Computed values

* tetragonal beta-bismuth sesquioxide: PBE net magnetic moment 0.00 μB/formula unit
* Tl2PbO4 [Fd-3m, cubic]: r2SCAN net magnetic moment 0.00 μB/formula unit